| Crystal | Space group | System | Functional | Remark | Formation energy [eV] |
|---|---|---|---|---|---|
| Al2 As1 In3 Sb4 | C2 | neutral vacancy on the Al sublattice, 30-atom host supercell, chemical potentials taken from the elemental phases | r2SCAN+SOC | doubtful: it includes the strain energy of another functional's geometry | 3.0 |
| antiperovskite Cr3AsN | - | neutral vacancy on the Cr sublattice, Wyck. 8h, x/a = 0.17, y/b = 0.67, z/c = 0, Cr-rich chemical potentials | DFT-r2SCAN | - | 0.5 |
| cubic LaAlO3 | - | neutral vacancy on the La sublattice, La-rich chemical potentials | DFT-r2SCAN | - | 13.0 |
| Ag1 Al4 Au3 La2 | P-4m2 | neutral Au antisite on the Al site (site 2 of 3), 30-atom host supercell, chemical potentials taken from the elemental phases | PET-MAD-S 1.6 (machine-learned potential) | - | 0.8 |
| In1 N6 Sc2 Y3 | P4mm | neutral vacancy on the Y sublattice (site 2 of 3), 48-atom host supercell, chemical potentials taken from the elemental phases | r2SCAN+D3(BJ) | - | 9.4 |
| CsLiI2 | P4/nmm | neutral I interstitial, 64-atom cell, from the pure elements | DFT-r2SCAN | - | 1.1 |
| As1 Ga2 In2 P3 | P1 | neutral vacancy on the Ga sublattice (site 4 of 4), 32-atom host supercell, chemical potentials taken from the elemental phases | DFT (LDA) | doubtful: it includes the strain energy of another functional's geometry | 3.8 |
| Cu1 In2 Mn1 S4 | I-42m | neutral vacancy on the In sublattice, 32-atom host supercell, chemical potentials taken from the elemental phases | PET-OMat-S (machine-learned potential) | - | -0.8 |
| La2 Lu3 O9 Y1 | P3m1 | neutral vacancy on the Y sublattice, 60-atom host supercell, chemical potentials taken from the elemental phases | DFT-PBEsol | - | 13.2 |
| Ga1 La2 Sb4 | P-4m2 | neutral vacancy on the La sublattice, 28-atom host supercell, chemical potentials taken from the elemental phases | PET-OMAD-S (machine-learned potential) | doubtful: it relaxed to a cell whose proportions differ from the given one's by over 8% | 3.2 |
| Cu2 S4 Tl2 Zr1 | C2/m | neutral vacancy on the S sublattice (3-fold site), 27-atom host supercell, chemical potentials taken from the elemental phases | DFT-r2SCAN | - | 3.4 |
| Ba6 Ga5 O1 | R-3c | neutral vacancy on the Ga sublattice (4-fold site), 24-atom host supercell, chemical potentials taken from the elemental phases | MACE-MPA-0 (machine-learned potential) | - | 1.4 |